{"formula": "Mn2AtCl3", "sg": "P-3m1", "xc": "r2SCAN+U+rVV10", "shortest Mn–Cl bond length [Å]": 2.57, "shortest Mn–At bond length [Å]": 2.95}
{"formula": "CoPuF5", "sg": "C2/c", "xc": "r2SCAN+U", "shortest Co–F bond length [Å]": 1.98, "shortest Pu–F bond length [Å]": 2.24}
{"formula": "C11H7NO6", "sg": "P-1", "xc": "r2SCAN+rVV10", "shortest C–H bond length [Å]": 1.08, "shortest C–O bond length [Å]": 1.21, "shortest O–N bond length [Å]": 1.23, "NN C–C separation [Å]": 1.35}
{"formula": "Sr2Pd3Sb", "sg": "R-3m", "xc": "DFT (r2SCAN)", "shortest Pd–Sb bond length [Å]": 2.80, "shortest Sr–Pd bond length [Å]": 3.27}
{"formula": "ScIrPt2", "sg": "P4/mmm", "xc": "DFT (r2SCAN)", "NN Pt–Pt separation [Å]": 2.78, "shortest Sc–Ir bond length [Å]": 2.78}
{"formula": "Ba2Sn8Sb", "sg": "P-1", "xc": "DFT (r2SCAN)", "NN Sn–Sn separation [Å]": 3.01, "shortest Sn–Sb bond length [Å]": 3.18, "shortest Ba–Sb bond length [Å]": 3.57}
{"formula": "Ta4MoOSe9", "sg": "R3m", "xc": "r2SCAN+rVV10", "shortest Ta–O bond length [Å]": 2.16, "shortest Mo–Se bond length [Å]": 2.54, "shortest Ta–Se bond length [Å]": 2.57}
{"formula": "Mo4P3", "sg": "Pnma", "xc": "DFT (r2SCAN)", "shortest Mo–P bond length [Å]": 2.38}
{"formula": "MnGeO2Br", "sg": "P2_1/m", "xc": "r2SCAN+U+rVV10", "shortest Ge–O bond length [Å]": 1.82, "shortest Mn–O bond length [Å]": 2.12, "shortest Mn–Br bond length [Å]": 2.61}
{"formula": "In5Pb3", "sg": "P4/mmm", "xc": "DFT (r2SCAN)", "NN In–In separation [Å]": 3.28, "shortest In–Pb bond length [Å]": 3.43, "NN Pb–Pb separation [Å]": 3.48}
{"formula": "Nb4MoS10", "sg": "R3m", "xc": "r2SCAN+rVV10", "shortest Mo–S bond length [Å]": 2.44, "shortest Nb–S bond length [Å]": 2.47}
{"formula": "K3LiPb3O8", "sg": "R-3m", "xc": "DFT (r2SCAN)", "shortest Pb–O bond length [Å]": 2.18, "shortest Li–O bond length [Å]": 2.25, "shortest K–O bond length [Å]": 2.66}
{"formula": "BaAlPbH", "sg": "P3m1", "xc": "r2SCAN+rVV10", "shortest Al–H bond length [Å]": 1.71, "shortest Ba–H bond length [Å]": 2.73, "shortest Al–Pb bond length [Å]": 2.76}
{"formula": "C8H5FO4", "sg": "P2_1/m", "xc": "r2SCAN+rVV10", "shortest H–O bond length [Å]": 1.02, "shortest C–H bond length [Å]": 1.08, "shortest C–O bond length [Å]": 1.23, "shortest C–F bond length [Å]": 1.34, "NN C–C separation [Å]": 1.38}
{"formula": "Ba5Ga5Sb", "sg": "P-6m2", "xc": "DFT (r2SCAN)", "NN Ga–Ga separation [Å]": 2.68, "shortest Ba–Ga bond length [Å]": 3.46, "shortest Ba–Sb bond length [Å]": 3.46}
{"formula": "BaIrAgGe", "sg": "P4/nmm", "xc": "DFT (r2SCAN)", "shortest Ir–Ge bond length [Å]": 2.45, "NN Ag–Ag separation [Å]": 2.92, "shortest Ba–Ge bond length [Å]": 3.37}